Crystal, Space group, Theory, Result
La2Ag3In4Ga, P-4m2, r2SCAN, partial DOS of Ga 4p states at E_F per eV and Ga atom 0.20
ScRh2PdB, P4/mmm, r2SCAN, partial DOS of Sc 3d states at E_F per eV and Sc atom 0.007; partial DOS of Rh 4d states at E_F per eV and Rh atom 0.053; partial DOS of Pd 4d states at E_F per eV and Pd atom 0.018; partial DOS of B 2p states at E_F per eV and B atom 0.026
Ca3YV4O12, Pm, r²SCAN+U, partial DOS of Ca 3d states at E_F per eV and Ca atom 0.006; partial DOS of Y 4d states at E_F per eV and Y atom 0.013; partial DOS of V 3d states at E_F per eV and V atom 0.36; partial DOS of O 2p states at E_F per eV and O atom 0.032
Zr2Pt2Ag, P4/mbm, r2SCAN, partial DOS of Zr 4d states at E_F per eV and Zr atom 1.15; partial DOS of Pt 5d states at E_F per eV and Pt atom 0.19; partial DOS of Ag 4d states at E_F per eV and Ag atom 0.095
Ti8CoNi3, P4/mmm, r2SCAN, partial DOS of Ti 3d states at E_F per eV and Ti atom 0.66; partial DOS of Co 3d states at E_F per eV and Co atom 0.31; partial DOS of Ni 3d states at E_F per eV and Ni atom 0.44
TiRhIn, P4/mmm, r2SCAN, partial DOS of Ti 3d states at E_F per eV and Ti atom 0.53; partial DOS of Rh 4d states at E_F per eV and Rh atom 0.28; partial DOS of In 5s states at E_F per eV and In atom 0.006; partial DOS of In 5p states at E_F per eV and In atom 0.11
ordered LaAu2Sn0.5Ge1.5, P-4m2, r2SCAN, partial DOS of Ge 4p states at E_F per eV and Ge atom 0.37
HoFe2B2, I4/mmm, r2SCAN, partial DOS of Ho 5d states at E_F per eV and Ho atom 0.29; partial DOS of Fe 3d states at E_F per eV and Fe atom 0.36; partial DOS of B 2p states at E_F per eV and B atom 0.16
Y4PSe2, R-3m, r²SCAN+rVV10, partial DOS of Y 4d states at E_F per eV and Y atom 0.57; partial DOS of P 3p states at E_F per eV and P atom 0.061; partial DOS of Se 4p states at E_F per eV and Se atom 0.049
V6CN2, P42/mnm, r2SCAN, partial DOS of V 3d states at E_F per eV and V atom 1.29; partial DOS of C 2p states at E_F per eV and C atom 0.086; partial DOS of N 2p states at E_F per eV and N atom 0.087
RhSi, Pnma, r2SCAN, partial DOS of Rh 4d states at E_F per eV and Rh atom 0.37; partial DOS of Si 3p states at E_F per eV and Si atom 0.11
SrPtGa4, Cmcm, r2SCAN, partial DOS of Sr 4d states at E_F per eV and Sr atom 0.27; partial DOS of Pt 5d states at E_F per eV and Pt atom 0.17; partial DOS of Ga 4s states at E_F per eV and Ga atom 0.052; partial DOS of Ga 4p states at E_F per eV and Ga atom 0.24
VMoRh6, P4/mmm, r2SCAN, partial DOS of V 3d states at E_F per eV and V atom 0.85; partial DOS of Mo 4d states at E_F per eV and Mo atom 0.57; partial DOS of Rh 4d states at E_F per eV and Rh atom 0.53
La3NiRh2In2Sn, Amm2, r2SCAN, partial DOS of Sn 5s states at E_F per eV and Sn atom 0.021; partial DOS of Sn 5p states at E_F per eV and Sn atom 0.51
Nb2Co2Ga, Immm, r2SCAN, partial DOS of Nb 4d states at E_F per eV and Nb atom 0.92; partial DOS of Co 3d states at E_F per eV and Co atom 0.84; partial DOS of Ga 4s states at E_F per eV and Ga atom 0.039; partial DOS of Ga 4p states at E_F per eV and Ga atom 0.50
Ca4InGe4, C2/c, r2SCAN, partial DOS of Ca 3d states at E_F per eV and Ca atom 0.19; partial DOS of In 5s states at E_F per eV and In atom 0.044; partial DOS of In 5p states at E_F per eV and In atom 0.29; partial DOS of Ge 4s states at E_F per eV and Ge atom 0.019; partial DOS of Ge 4p states at E_F per eV and Ge atom 0.21
CoNi2Pt9, P4/mmm, r2SCAN, partial DOS of Co 3d states at E_F per eV and Co atom 0.68; partial DOS of Ni 3d states at E_F per eV and Ni atom 1.98; partial DOS of Pt 5d states at E_F per eV and Pt atom 0.99
Pb2GeSbS5, Cmc21, r²SCAN+rVV10, partial DOS of Pb 6s states at E_F per eV and Pb atom 0.004; partial DOS of Pb 6p states at E_F per eV and Pb atom 0.072; partial DOS of Ge 4s states at E_F per eV and Ge atom 0.093; partial DOS of Ge 4p states at E_F per eV and Ge atom 0.074; partial DOS of Sb 5s states at E_F per eV and Sb atom 0.006; partial DOS of Sb 5p states at E_F per eV and Sb atom 0.29
Ca6Cu2Ag, Immm, r2SCAN, partial DOS of Ca 3d states at E_F per eV and Ca atom 0.65; partial DOS of Cu 3d states at E_F per eV and Cu atom 0.053; partial DOS of Ag 4d states at E_F per eV and Ag atom 0.025
FeAuTe4, C2/m, r²SCAN+rVV10, partial DOS of Fe 3d states at E_F per eV and Fe atom 0.68; partial DOS of Au 5d states at E_F per eV and Au atom 0.12; partial DOS of Te 5s states at E_F per eV and Te atom 0.017; partial DOS of Te 5p states at E_F per eV and Te atom 0.46
VFePd4, Pmmm, r2SCAN, partial DOS of V 3d states at E_F per eV and V atom 1.44; partial DOS of Fe 3d states at E_F per eV and Fe atom 0.75; partial DOS of Pd 4d states at E_F per eV and Pd atom 0.28
La4IrTeSe2, P2/m, r²SCAN+rVV10, partial DOS of La 5d states at E_F per eV and La atom 0.89; partial DOS of La 4f states at E_F per eV and La atom 0.092; partial DOS of Ir 5d states at E_F per eV and Ir atom 0.18; partial DOS of Te 5s states at E_F per eV and Te atom 0.003; partial DOS of Te 5p states at E_F per eV and Te atom 0.072; partial DOS of Se 4p states at E_F per eV and Se atom 0.077
Sr3AgAl3, C2/m, r2SCAN, partial DOS of Sr 4d states at E_F per eV and Sr atom 0.60; partial DOS of Ag 4d states at E_F per eV and Ag atom 0.070; partial DOS of Al 3p states at E_F per eV and Al atom 0.86
BaRhZn3, C2/m, r2SCAN, partial DOS of Ba 5d states at E_F per eV and Ba atom 0.76; partial DOS of Rh 4d states at E_F per eV and Rh atom 0.55; partial DOS of Zn 3d states at E_F per eV and Zn atom 0.011